{"formula": "monoclinic Ca2Pd2Bi3", "sg": "#12", "xc": "r2SCAN+rVV10", "unit-cell volume [Å³]": 355.9, "number of formula units Z": 2, "volume per atom [Å³]": 25.42}
{"formula": "monoclinic Ba3Pd2Zn4", "sg": "#12", "xc": "DFT-r2SCAN", "cell volume (Z = 2) [Å³]": 488.9}
{"formula": "rhombohedral Pb5Ge2Si3", "sg": "#160", "xc": "PET-OMAD-S (machine-learned potential)", "conventional cell volume (hexagonal axes) [Å³]": 831.5, "number of formula units Z": 3, "volume per atom [Å³]": 27.72}
{"formula": "Hf4GaSnN2", "sg": "P-6m2", "xc": "MACE-MPA-0 (machine-learned potential)", "unit-cell volume (Z = 1) [Å³]": 129.1}